At the r2SCAN level, the (301) face of Ti-Re-Os-Pd compound Ti5Re3OsPd (space group #6) shows a surface energy of 2.90 J/m^2.
According to PET-MAD-S 1.6 (machine-learned potential), the (100) surface of In3Ga2As3Sb2 (space group Imm2) (6.5 Å film) has a surface energy of 0.56 J/m^2.
According to r2SCAN+rVV10, the (331) face of BePo (space group #216) (remark: may be polar) has a surface energy of 0.67 J/m^2.
At the r2SCAN+rVV10 level, the (010) face of Tl2SnTeS2 (space group #63) shows a surface energy of 0.18 J/m^2.
According to r2SCAN+rVV10, the (111) face of LaGaN (lanthanum gallium nitride) (space group #63) has a surface energy of 0.90 J/m^2.
According to r2SCAN+rVV10, the (11-22) face of Bi3OTe3 (space group #176) has a surface energy of 0.41 J/m^2.
According to Stillinger-Weber (force field), the (010) face of Cd3SSe2 (space group #9) (6.4 Å film) has a surface energy of 0.84 J/m^2.
At the PBEsol level, the (11-20) surface of Co4NiCu2 (space group R-3m) (6.2 Å film) shows a surface energy of 2.61 J/m^2.
According to LDA, the (101) face of Mg-Pt compound Mg2Pt (space group #140) (14.7 Å film) (remark: doubtful: it includes the strain energy of another functional's geometry) has a surface energy of 1.31 J/m^2.
According to r2SCAN, the (110) face of Co-Al compound CoAl6 (space group #63) (no spin) has a surface energy of 1.08 J/m^2.
At the r2SCAN+rVV10 level, the (0001) surface of In2Si9C9O4 (space group P3m1) shows a surface energy of 0.26 J/m^2.
At the r2SCAN level, the (100) surface of Hf8N5 (space group P-4m2) shows a surface energy of 1.78 J/m^2.
According to r2SCAN, the (001) face of Be11Al2Si11P24 (space group #5) has a surface energy of 1.14 J/m^2.
At the r2SCAN level, the (110) face of RuGe2 (ruthenium germanide) (space group #12) shows a surface energy of 1.31 J/m^2.
At the r2SCAN level, the (20-23) face of MnAl2Si (manganese aluminum silicide) (space group #194) shows a surface energy of 1.56 J/m^2.
According to r2SCAN+rVV10, the (11-20) surface of Pd3Cu2Au4Sn (space group R-3m) has a surface energy of 1.46 J/m^2.